DFT results

- rhabdophane-type samarium orthophosphate, temperature: 1200: PET-OMat corrected by r2SCAN, by classical dynamics at 300 K linear thermal expansion coefficient at 300 K from molecular dynamics with a DFT-corrected potential 5.7 ppm/K
- tetragonal NaGa4 (I4/mmm): r2SCAN meta-GGA shear modulus 26 GPa, modulus of elasticity in tension 66 GPa